DFT results

formula	space group	theory	result
trigonal intermetallic Mn2RuPd6Pt3	P-3m1	r2SCAN	unit cell volume 179.0 Å³; number of atoms in the cell 12
cubic Cu2As (copper arsenide)	Fm-3m	HSE06	unit cell volume 185.3 Å³; number of atoms in the cell 12
rhombohedral Al7N2P5	R3m	SevenNet-l3i5 (machine-learned potential)	conventional cell volume (hexagonal axes, Z = 3) 736.9 Å³
Na2PdH2	I4/mmm	HSE06	volume of the unit cell 143.9 Å³; number of atoms in the cell 10
monoclinic LaCuSnSe3 (lanthanum copper tin selenide)	P21/m	r2SCAN+rVV10	cell volume (Z = 2) 311.2 Å³; volume per atom 25.93 Å³
orthorhombic ZnInAsTe	Pmn21	HSE06	unit cell volume (Z = 2) 230.0 Å³
cubic intermetallic Cu3Li	Pm-3m	optB86b-vdW	cell volume V (4 atoms) 47.13 Å³
rhombohedral EuOF	-	HSE06	unit cell volume (hexagonal axes, Z = 6) 252.0 Å³